Computed values

Fe2CoNi in Pmmm, no. 47
functional: MACE-MPA-0 (machine-learned potential)
cell volume: 45.92 Å³
number of formula units Z: 1

pyrite-type RuS2 in Pa-3
functional: RPBE
cell volume: 183.6 Å³
number of formula units Z: 4